Calculated properties

Calculations on K18VAs5S24 in P-4 with HSE06 yield a unit cell volume of 1392 Å³ and a number of atoms in the cell of 48.

With HSE06+D3, we obtain for Hg3S2 in P-1, No. 2 a volume of the conventional unit cell (Z = 1) of 120.0 Å³.

Calculations on C17Fe5PdO16 in P-1, No. 2 with r2SCAN+rVV10 yield a unit cell volume of 1095 Å³ and a number of formula units Z of 2.

With PBEsol, we obtain for InGaO3 in P61 a conventional cell volume (30 atoms) of 474.3 Å³.